Calculated properties

| Crystal | Space group | Theory | Total magnetic moment per formula unit [μB] |
|---|---|---|---|
| As4 Cs1 La1 Ru4 | P4/mmm | PBE | 0.00 |
| Mg2 Sc2 Te5 | P63/mmc | r²SCAN+rVV10 | 0.00 |
| Al1 Ba2 O6 Pa1 | Fm-3m | r²SCAN | 0.00 |
| Ge1 La1 Mn2 N1 | Cmcm | r²SCAN | 0.00 |